Calculated properties

r²SCAN with HSE06 band edges predicts that the AlGaSb2(001)/Sn interface (remark: this method failed a lab check: a barrier's change between two contacts on one III–V crystal; this method failed a lab check: a barrier's change between two nitrides or other such compounds on Si or Ge) has an n-type SBH of 0.06 eV and a p-type SBH of 0.79 eV. r2SCAN meta-GGA predicts that La2Zn (space group C2/m) has an unscreened intraband plasma energy of 2.94 eV, a lowest principal unscreened plasma frequency of 2.89 eV, a lowest plasmon energy ħω_pl of 10.96 eV, a −ε1/ε2 at 633 nm of 0.60, a solar absorptance αs (opaque) of 29 % and a visible light transmittance of a 10 nm film of 21 %. Experiment gives Gd3Si2S8Br (C2/c) a density of 4.632 g/cm³ (single crystal, calculated from X-ray cell). r2SCAN meta-GGA gives Gd3Si2S8Br (space group C2/c) an E_hull of 4 meV/atom, an E_coh of 4.98 eV/atom and a ρ_calc of 4.55 g/cm³. r²SCAN+U gives CaCo(AsO4)F (space group C2/c) an E_hull of 0.0 meV/atom and a ρ_calc of 4.31 g/cm³. TM predicts that Al2SnTe (space group I-42d) (remark: doubtful) has a hole effective mass (harmonic mean over directions) of 0.223 m₀. r²SCAN+U predicts that SrFe(PO4)F2 (space group P2_1/c) has a Sr-site Vzz of 4.42 ×10²¹ V/m², a Sr quadrupolar asymmetry parameter ηQ of 0.59, a Sr quadrupolar coupling magnitude of 32.6 MHz, a highest Sr NQR frequency of 5.28 MHz, a P-site Vzz of -2.59 ×10²¹ V/m² and a P quadrupolar asymmetry parameter ηQ of 0.54. r2SCAN meta-GGA predicts that V2CuZn (space group Pmma) has an E_form of -0.1 eV/atom. r²SCAN-L predicts that TiWS3Se (space group P3m1) (on the lattice of NbWS3Se) has a calculated VBM–CBM gap of 0.0 eV.